Computed values

Ba2OTe in P4/nmm, La replacing Ba, Wyckoff position 2a (0.75, 0.25, 0) by r2SCAN+rVV10 with HSE06 band edges (remark: further charges may be stable) => Ec − ε(1+/0) 0.02 eV
lithium chromium pyrophosphate in P2_1, T/K = 300 by r2SCAN+U => κ_lat 5.9 W m-1 K-1, isotopically pure κph 5.9 W m-1 K-1, lattice thermal conductivity at a grain size of 100 nm 3.6 W m-1 K-1, lattice thermal diffusivity 2.6 mm²/s, isochoric volumetric heat capacity 2.28 MJ/(m³ K), heat-capacity-weighted anharmonic linewidth-to-frequency ratio in percent 1.7
Ti3Bi2La2O12 in Fmm2 by hybrid DFT (HSE06) => ε∞ 5.28, refractive index 2.30, optical anisotropy Δn 0.038, R (below Eg) 0.155, αel 34.3 Å³ per formula unit
Ti2NdLiO6 in Pmc2_1, T/K = 600 by DFT (r2SCAN) => κ_lat 2.6 W m-1 K-1, isotopically pure κph 2.6 W m-1 K-1, lattice thermal conductivity at a grain size of 100 nm 2.2 W m-1 K-1, lattice thermal diffusivity 0.77 mm²/s, isochoric volumetric heat capacity 3.41 MJ/(m³ K), heat-capacity-weighted anharmonic linewidth-to-frequency ratio in percent 6.7
SnFe2Cl8 in C2/m by r2SCAN+U+rVV10 shifted to the HSE06 gap => nb(589 nm) 1.92, refractive index n at 36° from [100] (λ = 589 nm) 2.24, n at 589 nm along the indicatrix axis 24° from the crystallographic c axis 2.45
Mo2C–AlP(001) interface by r2SCAN with HSE06 band edges (remark: this method failed a lab check: a barrier's change between two contacts on one III–V crystal; this method failed a lab check: a barrier's change between two nitrides or other such compounds on Si or Ge) => n-type SBH 0.78 eV, p-type SBH 1.47 eV
KBaCeSbO6 in F-43m by DFT (r2SCAN) => ρ 5.89 g/cm3, formation energy with respect to competing phases -30 meV/atom, cohesion energy 5.32 eV atom⁻¹
ZrHfSr2O6 in Pm by hybrid DFT (HSE06) => min. optical phonon freq. at Γ (imag. as negative) 51.11 cm-1
zinc orthotitanate in P4_322, F replacing O, crystallographic site 8d, x/a = 0.02, y/b = 0.26, z/c = 0.25 by hybrid DFT (HSE06) (remark: further charges may be stable) => ε(1+/0) − Ev 3.59 eV, Ec − ε(1+/0) 0.57 eV
Au4Ag in I4/m by optB88-vdW+SOC => electronic density of states near the Fermi level (within about 0.2 eV) 0.284 states/eV per atom
SrCrP2O7 in P21/c, (001) surface, ending in O over Sr, from the bulk band edges by r2SCAN+U => E_vac − E_CBM 1.88 eV
RhTe2–3C-SiC(110) interface by DFT (r2SCAN) => γ_int 1.85 J/m2